Simulation summary

With r2SCAN meta-GGA, we obtain for Mg2Cu4Zn3 (C2/m) a Cu 3d contribution to N(E_F) in states per eV per Cu atom of 0.060 and a Zn 3d contribution to N(E_F) in states per eV per Zn atom of 0.006.

Calculations on AgScCr2O8·2H2O (#2) with r2SCAN meta-GGA yield a conduction-band Fröhlich electron–phonon coupling constant of 5.46, a Frohlich coupling strength for holes of 5.78 and a ⟨ħω_LO⟩ of 57 meV.

Calculations on hexagonal Al2BaO4 (#173) (at 300 K) with r2SCAN meta-GGA yield a lattice thermal conductivity (k_L) of 1.4 W m-1 K-1, a lattice thermal conductivity κ_l in the absence of isotopic disorder of 1.4 W m-1 K-1, a lattice thermal conductivity κ_L for 100 nm grains of 1.4 W m-1 K-1, a thermal diffusivity due to phonons of 0.71 mm²/s, a C_V per unit volume of 1.97 MJ/(m³ K) and a heat-capacity-weighted anharmonic linewidth (% of frequency) of 5.6.

With MS-PBEl, we obtain for Rh8Zr (#139) a formation enthalpy of -0.25 eV per atom.

Calculations on Rb3La(PO4)2 (P-3m1) with r2SCAN meta-GGA yield an energy above the convex hull of 42 meV atom⁻¹, a cohesive energy of 5.31 eV per atom and a mass per unit volume of 4.00 g/cm3.

Calculations on InAs/In0.5Al0.5As on InP(001) with HSE06 + spin-orbit coupling yield a CBO (In0.5Al0.5As relative to InAs) of 0.694 eV, a VBO (InAs relative to In0.5Al0.5As) of 0.417 eV, a calculated energy gap of InAs of 0.319 eV and a calculated energy gap of In0.5Al0.5As of 1.429 eV.

Calculations on CsCl-type CaCd(321) surface with r2SCAN meta-GGA yield a workfunction of 3.00 eV.

With DFT (PBEsol), we obtain for AgGeP (#160) a formation enthalpy of 0.05 eV per atom.

Calculations on Al3C (#166) with r2SCAN meta-GGA yield a ρλ along the worst axis of 14.5 ×10⁻¹⁶ Ω m².

With r2SCAN+U, we obtain for Mn2Na2NiO6 (#12) a magnitude of the Ni quadrupole coupling constant of 8.97 MHz, a highest ν_NQR(Ni) of 4.55 MHz, a zz component of the Mn electric-field-gradient tensor in its principal axis system of 1.40 ×10²¹ V/m², a η_Q(Mn) of 0.45, a magnitude of the Mn quadrupole coupling constant of 11.2 MHz and a highest ν_NQR(Mn) of 3.23 MHz.

With r2SCAN+rVV10, we obtain for Sb2Se6Sn3 (#147) a plasma frequency ω_p of 0.48 eV, an rms band velocity at the Fermi level of 3.12 ×10⁵ m/s, a product of electrical resistivity ρ and carrier mean free path λ of 852 ×10⁻¹⁶ Ω m², a minimum plasma frequency of 0.46 eV, a largest principal plasma frequency of 0.51 eV and a resistivity–mean free path product along the best axis of 740 ×10⁻¹⁶ Ω m².

With r2SCAN meta-GGA, we obtain for Ge4La2Zn3 (#64) a bare Drude plasma energy of 3.91 eV, a lowest principal unscreened plasma frequency of 2.51 eV, a lowest volume plasmon energy E_p of 14.23 eV, a quasi-static Q_LSPR (−ε_1/ε_2) at 633 nm of 0.04, a percentage of solar radiation absorbed by an opaque slab of 39 % and a visible transmittance T_vis at a film thickness of 10 nm of 18 %.